| Formula | Space group | Method | Result |
|---|---|---|---|
| Ca<sub>2</sub>Al<sub>3</sub>O<sub>6</sub>F | P-1, #2 | r2SCAN+rVV10 | unit-cell volume (Z = 4) 593.3 Å³ |
| MgCdHgSe<sub>3</sub> | Imm2, #44 | r²SCAN | unit-cell volume 338.2 Å³; number of formula units Z 2; volume per atom 28.19 Å³ |
| PtNiSn<sub>2</sub> | P-3m1, #164 | vdW-DF | unit-cell volume (Z = 1) 81.77 Å³ |
| chalcopyrite MgSiN2 | I-42d | SevenNet-0 (machine-learned potential) | unit-cell volume 172.9 Å³; number of atoms in the cell 16; volume per atom 10.81 Å³ |
| La<sub>5</sub>YIn<sub>2</sub>N<sub>2</sub> | I4/mmm, #139 | SevenNet-0 (machine-learned potential) | unit-cell volume 527.0 Å³; number of atoms in the cell 20 |
| Li<sub>2</sub>CaCo<sub>2</sub>N<sub>2</sub> | Cmmm, #65 | r²SCAN | unit-cell volume 175.8 Å³; number of formula units Z 2 |
| CrMoO<sub>6</sub> | C2, #5 | r2SCAN+rVV10 | unit-cell volume (Z = 2) 203.0 Å³ |
| GeSb<sub>4</sub>STe<sub>6</sub> | P-3m1, #164 | r2SCAN+rVV10 | unit-cell volume 365.7 Å³; number of formula units Z 1 |